La₂YGa₂ (space group P4/mbm)
functional: linear response in PBEsol
electron-phonon coupling strength: 0.71

CoS2O7 (space group C2)
functional: r2SCAN+U
maximum local magnetic moment: 2.66 μ_B
magnetic polarization J: 0.00 T
magnetic energy difference ΔE = E_other − E_FM (lowest-energy other order): -3 meV per magnetic atom